ScAlO₃ in #148 by LDA => unit cell volume (hexagonal axes) 291.6 Å³, number of formula units Z 6
Ga4AlAs5 in Cm by LDA => volume of the conventional unit cell 446.9 Å³, number of formula units Z 2
ZnCu2Ag in P4/mmm by PBEsol => volume of the conventional unit cell 52.87 Å³, number of formula units Z 1
LuPd₂Ag₂ in #12 by r2SCAN => unit cell volume 175.7 Å³, number of formula units Z 2, volume per atom 17.57 Å³
In2SbAs in I-42d by r2SCAN+rVV10 => conventional cell volume 499.8 Å³, number of atoms in the cell 16
SnGeN₂ in #46 by PET-OMAD-S+D3(BJ) (machine-learned potential) => conventional cell volume 215.3 Å³, number of formula units Z 4
GeTaS₃ in #11 by r2SCAN+rVV10 => conventional cell volume (Z = 2) 204.1 Å³
Ba2ZnSeO6 in Fm-3m by PBEsol => unit cell volume 499.5 Å³, number of atoms in the cell 40, volume per atom 12.49 Å³
Rb2PbSnBr6 in P4/mmm by PET-OMat-S+D3(BJ) (machine-learned potential) => unit cell volume (10 atoms) 400.8 Å³
AuTaNbSb₃ in #24 by r2SCAN => conventional cell volume (24 atoms) 502.0 Å³, volume per atom 20.92 Å³
GaAlP2 in P3m1 by r2SCAN => cell volume 245.0 Å³, number of formula units Z 3
Mg₁₆Al₁₂Si in #8 by r2SCAN => volume of the unit cell (Z = 2) 1131 Å³